Simulation summary

- V$_{2}$WO$_{6}$ (P321, no. 150): r2SCAN+U total spin moment per formula unit 4.00 μB
- TiSn (P-3m1, no. 164): r2SCAN+rVV10 (remark: another spin order may be lower) total spin moment per formula unit 1.28 μB